Q: What does r2SCAN+rVV10 give for C6H6CaCl2N2O [Pc]?
A: The band-gap shift per unit pressure is 7.6 meV/GPa, the computed V(dE_g/dV) is -0.11 eV, the computed direct band gap deformation potential ∂Eg,dir/∂ln V is -0.10 eV and the inverse volume compressibility is 14.4 GPa.